DFT results

compound	space group	theory	remark	result
Ge4Se3Te	Pm	rev-vdW-DF2	-	unit cell volume (8 atoms) 197.8 Å³
NaTiS2	P-3m1	AM05	-	unit-cell volume 71.17 Å³; number of formula units Z 1
weberite-type AlF7Na2Ni	-	PBEsol	-	unit cell volume 518.0 Å³; number of formula units Z 4; volume per atom 11.77 Å³
Al2GaInS6	P-3m1	PBEsol	-	unit cell volume 196.2 Å³; number of formula units Z 1
CaHfZrIr2	I-4m2	PBEsol	-	unit cell volume (10 atoms) 217.0 Å³
ScBN2	R3m	PBEsol	-	cell volume (hexagonal axes) 233.6 Å³; number of atoms in the cell 24
C3NV4	Pm-3m	PBEsol	-	cell volume (8 atoms) 69.87 Å³; volume per atom 8.733 Å³
Ge2PdTa	P4/nmm	HSE06	-	unit cell volume 127.6 Å³; number of atoms in the cell 8
Be4CdTe5	P3m1	r2SCAN	-	unit-cell volume 499.4 Å³; number of formula units Z 2; volume per atom 24.97 Å³
B6N5Sb	Cm	r2SCAN	-	unit cell volume (Z = 2) 193.2 Å³; volume per atom 8.051 Å³
Cu2GeSiSr2	P-6m2	mBEEF	-	volume of the conventional unit cell 139.2 Å³; number of atoms in the cell 6; volume per atom 23.20 Å³
BiSb3Se6	Pm	r2SCAN+D3(BJ)	-	unit cell volume (10 atoms) 277.6 Å³
L12 NbZn3	-	PBEsol	-	conventional cell volume 58.19 Å³; number of formula units Z 1
Rb2SnSrTe4	I-42m	r2SCAN	-	volume of the unit cell 636.9 Å³; number of atoms in the cell 16; volume per atom 39.81 Å³
BaFeSb2O6	R3	vdW-DF-C09	doubtful: it relaxed to a cell whose proportions differ from the given one's by over 8%	cell volume (hexagonal axes, 30 atoms) 448.3 Å³
CaZnF2I2	R-3m	PBE	-	unit cell volume (hexagonal axes) 627.2 Å³; number of formula units Z 3